Simulation summary

Within r2SCAN+rVV10, P63/mmc K3As(10-10) on I-42d CuAlS2(101) is found to have a work of separation of 0.644 J/m², a shortest distance across of 2.18 Å and an interface dipole of -1.26 eV. In the lab, NiTe2 (P-3m1) shows a formation enthalpy of -21 kcal/mol (298 K). NiTe₂ (space group P6₃mc, hexagonal) was studied in r2SCAN+rVV10, where its energy of formation equals -0.2 eV per atom.